Calculated properties

Mg3(BO3)2 (Pnnm) by PBEsol -> cell volume V (Z = 2) 204.8 Å³, volume per atom 9.310 Å³
MgPt2Ge (Cmcm) by r2SCAN+rVV10 -> unit cell volume 254.7 Å³, number of atoms in the cell 16, volume per atom 15.92 Å³
ordered HfTa0.5Nb0.5Ge (Immm) by PBEsol -> unit cell volume (12 atoms) 214.1 Å³
HgZnSTe (Pmm2) by Stillinger-Weber (force field) -> unit cell volume 105.7 Å³, number of formula units Z 1
ordered Cs0.5Rb1.5Cd2OS2 (P1) by PBEsol -> unit cell volume 353.9 Å³, number of atoms in the cell 14
Nb3CrAl2Si2 (P3m1) by PET-OMat-S (machine-learned potential) -> volume of the unit cell (Z = 1) 136.1 Å³, volume per atom 17.02 Å³
C15 Laves phase TaV2 by PBEsol, at 300 K with vibrations, on the crystal relaxed again in that -> cell volume (Z = 8) 353.0 Å³
LiTaO3 (P4/mbm) by PBE -> unit cell volume (Z = 2) 116.3 Å³, volume per atom 11.63 Å³
scheelite-type CaMoO4 (I41/a) by PBE -> cell volume (Z = 4) 323.2 Å³
InFeTa2O8 (Cm) by HSE06 -> conventional cell volume 324.3 Å³, number of atoms in the cell 24
ordered Cd2MnS1.5Se1.5 (P3m1) by r2SCAN -> volume of the conventional unit cell (12 atoms) 313.0 Å³, volume per atom 26.08 Å³
Bi3SbBrCl3 (C2/m) by r2SCAN+rVV10 -> conventional cell volume 1009 Å³, number of atoms in the cell 32